Computed values

hexagonal PbPtAc [P6_3/mmc] by r2SCAN meta-GGA => relative energy of the MgAgAs-type (half-Heusler) polymorph 5 meV per atom